## LaCoAl4 (space group Pmma, No. 51)
DFT-r2SCAN results
bulk modulus B: 90 GPa

## KAg3CdC6N6 (space group P312, No. 149)
DFT-r2SCAN results
remark: doubtful: it relaxed to a cell whose proportions differ from the given one's by over 8%
hole eff. mass (directional harmonic avg.): 0.892 m0